| Compound | Space group | Case | Functional | Remark | WF [eV] |
|---|---|---|---|---|---|
| Y5ScAl4 | P4/mmm | (110) surface, 5.0 Å film | HSE12 | - | 2.96 |
| (101) MgZr2Au3 surface | #123 | 11.9 Å slab | r²SCAN+D3(BJ) | - | 3.93 |
| (110) SmCu4Ag surface | #216 | terminated by 2 Cu, with SmCu2Ag beneath | r²SCAN | - | 4.30 |
| Mg4RhNi | P4/mmm | (110) surface, 11.0 Å film | HSEsol | - | 4.01 |
| (0001) FePt3O8 surface | #186 | Fe-terminated, with 4 O beneath | r²SCAN | - | 7.30 |
| (010) LaPt surface | #63 | Pt-terminated, with La beneath | r²SCAN | - | 3.24 |
| (111) BaPdSi surface | #198 | Si-terminated, with 3 Pd beneath | r²SCAN | - | 3.36 |
| (11-21) Mo2AlGe3 surface | #153 | - | r²SCAN | - | 4.57 |
| Ca2MgPd2 | Immm | (100) surface, 4.3 Å film | mBEEF | - | 3.36 |
| (110) Nb5IrRh4 surface | #123 | 4.0 Å slab | PBEsol | - | 4.31 |
| (10-10) Sc2Hf3N4 surface | #164 | 5.5 Å slab | HSE06 | - | 3.81 |
| La2Zn2SbAsO2 | P4mm | (001) surface, ending in half a plane of Sb over 2 Zn | r²SCAN | - | 5.15 |
| (10-2) MgAg6Al3 surface | #11 | - | r²SCAN | - | 4.34 |
| (2-1-12) Hf3AsN3 surface | #162 | - | r²SCAN | - | 4.67 |
| (101) ErMn4Al8 surface | #139 | terminated by half a layer of Al, with ErMn2Al2 beneath | r²SCAN | - | 4.01 |
| (104) TaNb7 surface | #139 | - | r²SCAN | - | 3.82 |
| Sr4Mn3Ge3O15 | P63/m | (10-10) surface, ending in 2 O over 2 Mn | r²SCAN | - | 5.10 |
| Co2B | Pnma | (100) surface, ending in Co over 2 B | r²SCAN | - | 4.13 |
| (110) Ni2CuAl3 surface | #123 | 8.2 Å slab | mTASK | doubtful: the run may have ended in a false, metastable or unconverged electronic or spin state | 4.50 |
| (10-10) Cs2Mo3As3 surface | #187 | terminated by half a layer of Cs, with As beneath | r²SCAN+rVV10 | - | 1.70 |
| Cu3Al2 | R-3m | (10-11) surface, 9.3 Å film | r²SCAN | - | 4.37 |
| (111) Ca2Tm6CP6 surface | #225 | - | r²SCAN | - | 4.23 |
| HCoO2 | R-3m | (11-20) surface, 11.4 Å film | PBEsol | doubtful | 4.88 |
| MoSSe | - | substitutional Cl on the S site in a sheet, substitution level 1/12 | r²SCAN+D3(BJ)-ATM | doubtful | 4.43 |
| Sc2GaSn3 | - | (001)-oriented film, with a thickness of about 8 Å, orientation given in the ordered crystal's own axes | r²SCAN | - | 4.36 |
| (10-10) Nb7S8 surface | #156 | terminated by 2 S, with Nb beneath | r²SCAN | - | 4.66 |
| (112) D022 VNi3 surface | #139 | VNi3-terminated, with VNi3 beneath | r²SCAN | - | 5.06 |
| (001) Fe3Co4 surface | #139 | 9.8 Å slab | r²SCAN | - | 4.05 |
| (111) NiGe4As2 surface | #62 | NSP calculation | r²SCAN | - | 4.76 |
| (10-11) Y4Rh9Ge5 surface | #166 | Y-terminated, with Rh, Y and Rh beneath | r²SCAN | - | 3.32 |
| (010) Ho2Al3 surface | #43 | - | r²SCAN | - | 3.40 |
| YMn2PN | Cmcm | (100) surface, 5.4 Å film | HSE12s | doubtful: this k-mesh is coarse for a metal | 3.46 |